First-principles data

## ZrIrP [F-43m]
PET-OMAD-S (machine-learned potential) results
cell volume per atom: 17.8 Å³/atom